Computed values

According to HSE06, the (100) surface of Be2Sn2AsP3 (space group C2) (ending in half a plane of AsP over BeSn, from the bulk band edges) has a surface electron affinity of 4.1 eV.
At the r2SCAN+rVV10 level, the BaLaAlTe₄ (011) surface (space group P2₁/m, #11) (top layer Te, then Ba, Te and Te, from the bulk band edges) shows a surface electron affinity of 3.4 eV.
At the HSE06 level, the Ba₄ZrO₆ (10-11) surface (space group R-3c, #167) (top layer O, then Zr, from the bulk band edges) shows a surface electron affinity of 1.2 eV.
According to r²SCAN, the half-Heusler HfRhSb (100) surface (top layer a half-occupied layer of Rh, then HfSb, from the bulk band edges) has a surface electron affinity of 3.0 eV.
At the r²SCAN level, the (0001) surface of Ba5Er2Al2ZrO13 (space group P63/mmc) (ending in Al over 3 O, from the bulk band edges) (remark: 4f levels left out) shows a surface electron affinity of 1.9 eV.
According to r²SCAN, the Sn₆SiO₈ (100) surface (space group F-43m, #216) (top layer 2 O, then 4 Sn, from the bulk band edges) has a surface electron affinity of 4.2 eV.
At the HSE06 level, the ordered Hf₀.₅Ti₀.₅O₂ (010) surface (space group P2/c, #13) (top layer 2 O, then Ti, from the bulk band edges) shows a surface electron affinity of 3.7 eV.
At the HSE06 level, the Pb₄Zr₃TiO₁₂ (100) surface (space group I4mm, #107) (top layer a half-occupied layer of Pb₄O₄, then Zr₃TiO₈, from the bulk band edges) shows a surface electron affinity of 2.8 eV.